Computed values

Within HSE06, F_Se in Si2Se (Cmcm, #63) is found to have a (0/-) charge transition level above the VBM of 0.50 eV and a (0/-) charge transition level below the CBM of 0.00 eV.